CoFe5Te6 (space group R-3) | DFT-PBEsol (remark: doubtful) | energy relative to the composition-weighted average of CoTe and FeTe in their P63/mmc forms: 4.445 meV atom⁻¹ | νH: 0.262 | vL (polycrystal): 4.524 km/s | polycrystalline shear wave velocity: 2.569 km/s | Debye temperature from elastic constants: 329.7 K